Calculated properties

Task: estimate the DFT-r2SCAN result for tetragonal Al10La2Pd (space group I4/mmm).
Answer: average La Bader charge 1.36 e and average Pd Bader charge -3.41 e

Q: What does DFT-r2SCAN give for Zn2InAl2 (space group I4/mmm)?
A: The average Zn Bader charge is -0.93 e, the average In Bader charge is 0.35 e and the average Al Bader charge is 0.75 e.

Q: What does DFT-r2SCAN give for orthorhombic AuGeNa (space group Imm2)?
A: The average Na Bader charge is 0.83 e, the average Au Bader charge is -0.80 e and the average Ge Bader charge is -0.03 e.

Q: What does DFT-r2SCAN give for orthorhombic Pd5Sc2Zr (space group Pbam)?
A: The average Sc Bader charge is 1.63 e, the average Zr Bader charge is 1.71 e and the average Pd Bader charge is -0.99 e.

Task: estimate the r2SCAN+rVV10 result for NH4MgBr3 (space group P63).
Answer: average N Bader charge -1.15 e, average H Bader charge 0.49 e, average Mg Bader charge 1.71 e and average Br Bader charge -0.84 e

Task: estimate the r2SCAN+U result for triclinic MgV6O14(OH)2·2H2O (space group P1).
Answer: average Mg Bader charge 1.79 e, average V Bader charge 2.26 e, average O Bader charge -1.07 e and average H Bader charge 0.64 e